Simulation summary

With PBE0, we obtain for a germanium substitutional on aluminum adjacent to a vacancy on the nitrogen sublattice in w-AlN a metastable transition level above valence band (0/-1) of 5.11 eV and a metastable transition level above valence band (-1/-2) of 5.09 eV.

Calculations on Ba on Hf's site next to a vacancy of O in monoclinic HfO2 (P21/c) with r2SCAN meta-GGA (remark: the host may rearrange around Ba_Hf–v_O(+2); a lower state of Ba_Hf–v_O(+2) may be missing) yield a metastable transition level above valence band (+2/+1) of 0.23 eV.

Calculations on a chlorine substitutional on tellurium adjacent to a vacancy on the tellurium sublattice in zinc-blende ZnTe with r2SCAN meta-GGA (remark: the host may rearrange around Cl_Te–v_Te(+1); Cl_Te–v_Te(0) can rearrange into a lower defect; the host may rearrange around Cl_Te–v_Te(0)) yield a metastable transition level above valence band (+1/0) of 1.38 eV.

Calculations on a vacancy on the oxygen sublattice adjacent to hydrogen in an interstitial position in baddeleyite (ZrO₂) with HSE06 hybrid DFT (remark: the atom fills the vacancy) yield a metastable transition level above valence band (+2/+1) of 1.25 eV and a metastable transition level below conduction band (+2/+1) of 3.95 eV.

Calculations on antisite silicon on the carbon sublattice adjacent to oxygen in an interstitial position in 4H-SiC (P6₃mc) with r2SCAN meta-GGA (remark: the host may rearrange around Si_C–O_i(+4); Si_C–O_i(+4) may not be converged) yield a metastable transition level above valence band (+4/+3) of -0.04 eV.

With r2SCAN meta-GGA, we obtain for antisite phosphorus on the indium sublattice adjacent to antisite phosphorus on the indium sublattice in cubic InP (F4̄3m) a metastable transition level above valence band (+2/+1) of 0.89 eV, a metastable transition level above valence band (+1/0) of 0.84 eV and a metastable transition level above valence band (-1/-2) of 0.54 eV.

Calculations on a carbon substitutional on oxygen adjacent to a germanium substitutional on indium in bixbyite In₂O₃ with HSE06 hybrid DFT (remark: the host may rearrange around C_O–Ge_In(+7); C_O–Ge_In(+7) may not be converged) yield a metastable transition level above valence band (+7/+6) of 1.22 eV and a metastable transition level below conduction band (+7/+6) of 1.38 eV.

Calculations on a nitrogen substitutional on oxygen adjacent to a sodium substitutional on magnesium in rock-salt MgO with r2SCAN meta-GGA yield a metastable transition level above valence band (+3/+2) of 0.04 eV, a metastable transition level above valence band (+2/+1) of -0.12 eV and a metastable transition level above valence band (+1/0) of -0.42 eV.

With r2SCAN meta-GGA, we obtain for a fluorine substitutional on oxygen adjacent to a vacancy on the tin sublattice in rutile SnO₂ (remark: F_O–v_Sn can rearrange into a lower defect) a metastable transition level above valence band (-1/-2) of 0.93 eV.

With HSE06 hybrid DFT, we obtain for a hafnium substitutional on indium adjacent to a vacancy on the gallium sublattice in InGaZnO₄ (P2/m) (an ordered alloy) (remark: the host may rearrange around Hf_In–v_Ga(+1); Hf_In–v_Ga can rearrange into a lower defect) a metastable transition level above valence band (+1/0) of 1.50 eV and a metastable transition level below conduction band (+1/0) of 1.48 eV.

Calculations on P on Si's site next to interstitial H in β-Si3N4 (P63/m) with HSE06 hybrid DFT yield a metastable transition level above valence band (+2/+1) of 3.33 eV, a metastable transition level below conduction band (+2/+1) of 2.45 eV, a metastable transition level above valence band (+1/0) of 1.27 eV, a metastable transition level below conduction band (+1/0) of 4.51 eV, a metastable transition level above valence band (0/-1) of 4.51 eV and a metastable transition level below conduction band (0/-1) of 1.27 eV.

Calculations on a sulfur substitutional on phosphorus adjacent to a tellurium substitutional on phosphorus in zinc-blende GaP (F4̄3m) with r2SCAN meta-GGA yield a metastable transition level above valence band (+2/+1) of 1.58 eV.